Simulation summary

ordered Mg₀.₅Zn₀.₅Se in R-3m, -2.4% biaxial strain parallel to (10-10) | LDA | energy difference ΔE with respect to the unstrained lattice: 11.20 meV per atom | avg. in-plane stress (+ = tension): -4.032 GPa
Ce₅Si₃ in I4/mcm | r2SCAN | Ce 5d electron count per atom (filled states): 2.3 | occupied Ce 5d band center relative to the Fermi level: -1.74 eV | Ce 4f electron count per atom (filled states): 1.1 | occupied Ce 4f band center relative to the Fermi level: -0.41 eV | Si 3p electron count per atom (filled states): 2.7 | occupied Si 3p band center relative to the Fermi level: -2.12 eV
Sc₂PdLi₆O₇ in P-1 | r2SCAN+rVV10 | magnetization M: 0.0 Bohr magnetons per atom
film of ZrN(100) (Fm-3m) on LuVO₄(110) (I4₁/amd) | r2SCAN+rVV10 (remark: this method failed a lab check: work of separation) | work of interfacial separation: 1.59 J/m2